Computed values

When monoclinic YGaAlN₃ in Cm is calculated with SevenNet-0 (machine-learned potential), the unit cell volume is 326.7 Å³ and the number of formula units Z is 4.

We ran PBE on tetragonal Ca₆Tl₅F₂ in I4/mmm and found that its unit cell volume is 681.2 Å³, its number of formula units Z is 2 and its volume per atom is 26.20 Å³.

When rhombohedral Na₂CaSnCl₆ in R3 is calculated with r²SCAN+rVV10, the unit cell volume (hexagonal axes, Z = 3) is 793.3 Å³ and the volume per atom is 26.44 Å³.

We ran PBEsol on CdMgSeTe in I212121 and found that its unit cell volume is 484.4 Å³, its number of formula units Z is 4 and its volume per atom is 30.28 Å³.

We ran MACE-MPA-0 (a learned potential that was trained on PBE), at its own relaxed structure and not DFT's on β-GaS in P63/mmc and found that its unit cell volume (Z = 4) is 192.0 Å³.

We ran r²SCAN+SOC on Ti2In in Cmcm and found that its unit cell volume (Z = 4) is 220.5 Å³.

We ran PET-MAD-S 1.6 (machine-learned potential) on orthorhombic Sc₃In₂N₅ in Immm and found that its unit cell volume is 235.9 Å³, its number of formula units Z is 2 and its volume per atom is 11.80 Å³.

When tetragonal GdYb₂SnN in P4/mmm is calculated with r2SCAN, the unit cell volume is 110.9 Å³ and the number of formula units Z is 1.

We ran PET-OMat-S (machine-learned potential) on half-Heusler MgPtSb in F-43m and found that its unit cell volume (Z = 4) is 256.9 Å³.

We ran r²SCAN+rVV10 on CaSeO4 in I41/a and found that its unit cell volume is 292.8 Å³, its number of formula units Z is 4 and its volume per atom is 12.20 Å³.

We ran r²SCANh on Ba16NbP7O24N8 in Cm and found that its unit cell volume (112 atoms) is 1831 Å³.

When Pt2Ni3 in R-3m is calculated with MACE-MPA-0 (machine-learned potential), the unit cell volume (hexagonal axes) is 197.4 Å³, the number of atoms in the cell is 15 and the volume per atom is 13.16 Å³.